Calculated properties

Crystal  Symmetry  Theory  Result
triclinic C14H17ClN2  P-1, no. 2  r2SCAN+rVV10  3p orbital population per Cl atom (occupied states) 5.7; Cl 3p-band center vs. VBM (occupied states) -0.89 eV
monoclinic C15H17NO4  P21, no. 4  r2SCAN+rVV10  2p orbital population per N atom (occupied states) 3.5; N 2p-band center vs. VBM (occupied states) -4.15 eV
triclinic C10H20CaN2O8S2  P-1, no. 2  r2SCAN+rVV10  1s orbital population per H atom (occupied states) 0.7; H 1s-band center vs. VBM (occupied states) -4.77 eV; 3p orbital population per S atom (occupied states) 1.5; S 3p-band center vs. VBM (occupied states) -6.02 eV
tetragonal Pd7SnGe2  I4/mmm, no. 139  r2SCAN meta-GGA  4d orbital population per Pd atom (occupied states) 9.3; centre of gravity of the occupied Pd 4d states with respect to the Fermi energy -3.34 eV; 5s orbital population per Sn atom (occupied states) 1.4; centre of gravity of the occupied Sn 5s states with respect to the Fermi energy -8.03 eV; 5p orbital population per Sn atom (occupied states) 2.5; centre of gravity of the occupied Sn 5p states with respect to the Fermi energy -4.15 eV
tetragonal Sc3Rh2Sn  P4/mmm, no. 123  r2SCAN meta-GGA  5p orbital population per Sn atom (occupied states) 3.0; centre of gravity of the occupied Sn 5p states with respect to the Fermi energy -3.12 eV
tetragonal CeMn2Ge2  I4/mmm, no. 139  r2SCAN meta-GGA  5d orbital population per Ce atom (occupied states) 2.3; centre of gravity of the occupied Ce 5d states with respect to the Fermi energy -2.64 eV; 4f orbital population per Ce atom (occupied states) 1.2; centre of gravity of the occupied Ce 4f states with respect to the Fermi energy -0.33 eV; 3d orbital population per Mn atom (occupied states) 5.6; centre of gravity of the occupied Mn 3d states with respect to the Fermi energy -3.09 eV
BaCa2RhIn  P4/mmm  r2SCAN meta-GGA  5p orbital population per In atom (occupied states) 3.0; centre of gravity of the occupied In 5p states with respect to the Fermi energy -1.51 eV
hexagonal LaRh6Ge3As  P-6m2, no. 187  r2SCAN meta-GGA  5d orbital population per La atom (occupied states) 2.2; centre of gravity of the occupied La 5d states with respect to the Fermi energy -3.08 eV; 4f orbital population per La atom (occupied states) 0.2; centre of gravity of the occupied La 4f states with respect to the Fermi energy -2.02 eV; 4d orbital population per Rh atom (occupied states) 8.3; centre of gravity of the occupied Rh 4d states with respect to the Fermi energy -2.79 eV
orthorhombic Hf2IrSi2  Immm, no. 71  r2SCAN meta-GGA  5d orbital population per Hf atom (occupied states) 3.2; centre of gravity of the occupied Hf 5d states with respect to the Fermi energy -2.68 eV; 5d orbital population per Ir atom (occupied states) 8.0; centre of gravity of the occupied Ir 5d states with respect to the Fermi energy -3.83 eV; 3p orbital population per Si atom (occupied states) 2.9; centre of gravity of the occupied Si 3p states with respect to the Fermi energy -4.41 eV
Mg2Co5AlB2  P4/mbm  r2SCAN meta-GGA  3d orbital population per Co atom (occupied states) 8.0; centre of gravity of the occupied Co 3d states with respect to the Fermi energy -1.66 eV; 3p orbital population per Al atom (occupied states) 2.6; centre of gravity of the occupied Al 3p states with respect to the Fermi energy -3.49 eV; 2p orbital population per B atom (occupied states) 2.8; centre of gravity of the occupied B 2p states with respect to the Fermi energy -4.22 eV
FrSeH  I4/m  r2SCAN+rVV10  1s orbital population per H atom (occupied states) 0.7; H 1s-band center vs. VBM (occupied states) -4.88 eV; 4p orbital population per Se atom (occupied states) 4.9; Se 4p-band center vs. VBM (occupied states) -1.10 eV
cubic chromium  Im-3m, no. 229  r2SCAN meta-GGA  3d orbital population per Cr atom (occupied states) 5.0; centre of gravity of the occupied Cr 3d states with respect to the Fermi energy -2.59 eV
orthorhombic Cu3Ag  Pmma, no. 51  r2SCAN meta-GGA  3d orbital population per Cu atom (occupied states) 9.8; centre of gravity of the occupied Cu 3d states with respect to the Fermi energy -2.83 eV; 4d orbital population per Ag atom (occupied states) 9.8; centre of gravity of the occupied Ag 4d states with respect to the Fermi energy -5.33 eV
monoclinic K2PuAl2Sb4  C2/m, no. 12  r2SCAN+rVV10  5s orbital population per Sb atom (occupied states) 1.5; Sb 5s-band center vs. VBM (occupied states) -8.67 eV; 5p orbital population per Sb atom (occupied states) 3.7; Sb 5p-band center vs. VBM (occupied states) -1.92 eV
trigonal Cs2Sb2B2O7  P-3m1, no. 164  r2SCAN meta-GGA  5p orbital population per Cs atom (occupied states) 5.9; Cs 5p-band center vs. VBM (occupied states) -6.90 eV; 5s orbital population per Sb atom (occupied states) 1.4; Sb 5s-band center vs. VBM (occupied states) -5.98 eV; 5p orbital population per Sb atom (occupied states) 1.7; Sb 5p-band center vs. VBM (occupied states) -3.12 eV
orthorhombic Hf2CuGe4  Cmcm, no. 63  r2SCAN meta-GGA  4p orbital population per Ge atom (occupied states) 2.8; centre of gravity of the occupied Ge 4p states with respect to the Fermi energy -3.62 eV
Th2IrBr2  R-3m  r2SCAN+rVV10  4p orbital population per Br atom (occupied states) 5.3; centre of gravity of the occupied Br 4p states with respect to the Fermi energy -4.67 eV
monoclinic Sc3In2Se6  C2/m, no. 12  r2SCAN+rVV10  3d orbital population per Sc atom (occupied states) 1.7; 5s orbital population per In atom (occupied states) 1.6; centre of gravity of the occupied In 5s states with respect to the Fermi energy -3.46 eV; 5p orbital population per In atom (occupied states) 1.2; 4p orbital population per Se atom (occupied states) 4.7; centre of gravity of the occupied Se 4p states with respect to the Fermi energy -2.99 eV
C20H40CuN6O6  P-1  r2SCAN+rVV10  2p orbital population per C atom (occupied states) 2.9; C 2p-band center vs. VBM (occupied states) -5.73 eV; 2p orbital population per O atom (occupied states) 4.5; O 2p-band center vs. VBM (occupied states) -4.08 eV
HfPt5  Cmmm  r2SCAN meta-GGA  5d orbital population per Hf atom (occupied states) 2.9; centre of gravity of the occupied Hf 5d states with respect to the Fermi energy -3.96 eV; 5d orbital population per Pt atom (occupied states) 9.0; centre of gravity of the occupied Pt 5d states with respect to the Fermi energy -3.51 eV
hexagonal NdCdTl  P63/mmc, no. 194  r2SCAN meta-GGA  5d orbital population per Nd atom (occupied states) 2.3; centre of gravity of the occupied Nd 5d states with respect to the Fermi energy -1.81 eV; 4d orbital population per Cd atom (occupied states) 9.9; centre of gravity of the occupied Cd 4d states with respect to the Fermi energy -9.19 eV; 6s orbital population per Tl atom (occupied states) 1.4; centre of gravity of the occupied Tl 6s states with respect to the Fermi energy -6.97 eV
tetragonal NbPd2  I4/mmm, no. 139  r2SCAN meta-GGA  4d orbital population per Nb atom (occupied states) 4.0; centre of gravity of the occupied Nb 4d states with respect to the Fermi energy -2.91 eV; 4d orbital population per Pd atom (occupied states) 9.2; centre of gravity of the occupied Pd 4d states with respect to the Fermi energy -3.65 eV
orthorhombic Ag2CdGeS4  Pna21, no. 33  r2SCAN meta-GGA  4p orbital population per Ge atom (occupied states) 2.2; 3p orbital population per S atom (occupied states) 4.8; S 3p-band center vs. VBM (occupied states) -2.87 eV
Tl3Bi3ZrSe8  R-3m  r2SCAN+rVV10  4d orbital population per Zr atom (occupied states) 2.6; 4p orbital population per Se atom (occupied states) 4.6; Se 4p-band center vs. VBM (occupied states) -2.24 eV
rhombohedral Ba4NpSe6  R-3c, no. 167  r2SCAN+rVV10  5p orbital population per Ba atom (occupied states) 6.0; Ba 5p-band center vs. VBM (occupied states) -12.62 eV; 6d orbital population per Np atom (occupied states) 2.5; 5f orbital population per Np atom (occupied states) 4.0; Np 5f-band center vs. VBM (occupied states) -0.69 eV; 4p orbital population per Se atom (occupied states) 5.1
LaPdBi  P63mc  r2SCAN+rVV10  5d orbital population per La atom (occupied states) 2.1; centre of gravity of the occupied La 5d states with respect to the Fermi energy -2.67 eV; 4f orbital population per La atom (occupied states) 0.2; centre of gravity of the occupied La 4f states with respect to the Fermi energy -2.05 eV; 4d orbital population per Pd atom (occupied states) 9.3; centre of gravity of the occupied Pd 4d states with respect to the Fermi energy -3.18 eV
monoclinic C4H6N10  P21/c, no. 14  r2SCAN+rVV10  2p orbital population per C atom (occupied states) 1.9; C 2p-band center vs. VBM (occupied states) -6.66 eV; 1s orbital population per H atom (occupied states) 0.5; H 1s-band center vs. VBM (occupied states) -8.49 eV; 2p orbital population per N atom (occupied states) 3.6; N 2p-band center vs. VBM (occupied states) -5.36 eV
LaPd8Au4  I4/mmm  r2SCAN meta-GGA  5d orbital population per Au atom (occupied states) 9.7; centre of gravity of the occupied Au 5d states with respect to the Fermi energy -4.32 eV
C14H12ClIN2O3  P-1  r2SCAN+rVV10  2p orbital population per C atom (occupied states) 2.7; C 2p-band center vs. VBM (occupied states) -5.09 eV; 1s orbital population per H atom (occupied states) 0.6; H 1s-band center vs. VBM (occupied states) -5.94 eV; 2p orbital population per O atom (occupied states) 4.7; O 2p-band center vs. VBM (occupied states) -3.68 eV
orthorhombic TiSi2O6  Pbca, no. 61  r2SCAN meta-GGA  3d orbital population per Ti atom (occupied states) 1.9; Ti 3d-band center vs. VBM (occupied states) -3.15 eV; 3p orbital population per Si atom (occupied states) 0.9; Si 3p-band center vs. VBM (occupied states) -4.30 eV; 2p orbital population per O atom (occupied states) 5.1; O 2p-band center vs. VBM (occupied states) -2.50 eV
monoclinic YSnTe3  C2/m, no. 12  r2SCAN+rVV10  4d orbital population per Y atom (occupied states) 1.9; 5s orbital population per Sn atom (occupied states) 1.8; centre of gravity of the occupied Sn 5s states with respect to the Fermi energy -6.46 eV; 5p orbital population per Sn atom (occupied states) 2.0; 5s orbital population per Te atom (occupied states) 1.8; centre of gravity of the occupied Te 5s states with respect to the Fermi energy -11.28 eV
Bi2O2Se  I4/mmm  r2SCAN meta-GGA  4p orbital population per Se atom (occupied states) 4.8; Se 4p-band center vs. VBM (occupied states) -1.25 eV